First-principles data

Cs2Ba3Cu2Sb2S10 [C2/m], 121Sb Mössbauer spectrum; r²SCAN+rVV10; isomer shift against InSb (Sb) -2.37 mm/s; quadrupole coupling (Sb) 12.10 mm/s; field gradient Vzz (Sb) -27.6 ×10²¹ V/m²; field gradient's asymmetry (Sb) 0.03